DFT results

- C6H14O6 (P21): r2SCAN+rVV10 K/G 2.45, longitudinal sound velocity 4.81 km/s, v<sub>t</sub> 2.47 km/s, average sound velocity 2.77 km/s, Debye temperature 424 K, glass limit of κ<sub>lat</sub> 1.4 W/(m·K)
- Cu<sub>5</sub>V<sub>2</sub>O<sub>10</sub> (P-1): r2SCAN+U bulk modulus 67 GPa
- Dy2O3 (Ia-3), interstitial Fe: HSE photoluminescence linewidth at 300 K for recombination of a valence-band hole with the defect in charge state +1 0.65 eV
- (10-10) HfCo<sub>2</sub> surface (P6<sub>3</sub>/mmc): r²SCAN surface energy σ 2.41 J m⁻²
- TiTaPt<sub>4</sub>Zn<sub>2</sub> (P4/mmm): r²SCAN bulk modulus 223 GPa
- Mg<sub>3</sub>CdTe<sub>4</sub> (P-43m), Mg vacancy (VMg), growth conditions most conducive to defect formation: r2SCAN+rVV10 with HSE06 band edges (remark: further charges may be stable) midgap formation energy 1.49 eV
- In2S3 (P61), at 600 K: r2SCAN+rVV10 cubic anharmonic force as a percentage of the harmonic force at classical thermal displacements 26, four-phonon scattering as a percentage of all scattering of heat-carrying phonons 15, percent of lattice heat conduction due to interband phonon tunneling 20
- KAu<sub>3</sub>SeS (P3m1): r2SCAN+rVV10 effective hole mass parallel to the ab plane 0.36 mₑ, hole effective mass along [001] 0.93 mₑ
- Heusler Ni2HfAl (Fm-3m): r2SCAN+D3 μ<sub>spin</sub>(Ni) 0.00 μB
- TlLaP<sub>2</sub>Se<sub>6</sub> (P2<sub>1</sub>/c): r2SCAN+rVV10 average partial charge on thallium by Bader partitioning 0.61 e, average partial charge on lanthanum by Bader partitioning 1.87 e, average partial charge on phosphorus by Bader partitioning 0.41 e, average partial charge on selenium by Bader partitioning -0.55 e
- xanthoconite (silver orthothioarsenite): r²SCAN energy above the hull (EAH) 0.0 meV/atom, cohesive energy of the solid 3.08 eV atom⁻¹, ρ 5.39 g/cc; vs measured: density 5.54 g/cm³ (xanthoconite)
- HgZn<sub>2</sub>Se<sub>3</sub> (Cc), Li replacing Hg (LiHg), growth conditions most conducive to defect formation: r2SCAN+rVV10 with HSE06 band edges midgap formation energy 0.14 eV
- RbNaO (F-43m): MVS optical absorption threshold at 10 per micron 3.247 eV, reflectivity R(λ = 589 nm) 9.221 %, real refractive index (589 nm) 1.872, optical extinction coefficient at a wavelength of 589 nm 0.000, real refractive index (193 nm) 1.800, optical extinction coefficient at a wavelength of 193 nm 0.383
- theta-Al2O3 (C2/m): r²SCAN hole Fröhlich polaron binding energy 480 meV, electron Fröhlich polaron binding energy 159 meV
- CaY<sub>3</sub>Pd<sub>4</sub> (P4/mmm): r²SCAN CIE 1976 lightness 78, redness (a*) 5, b* value 18, CIELAB chroma 19
- TmBO3 (C2/c): r²SCAN formation energy -3.43 eV atom⁻¹